Calculated properties

time-dependent r2SCAN gives Ti3B4 (Immm, #71) a main peak of electron energy loss by TDDFT of 22.5 eV. time-dependent r2SCAN gives 2H-AlP a main peak of electron energy loss by TDDFT of 16.8 eV.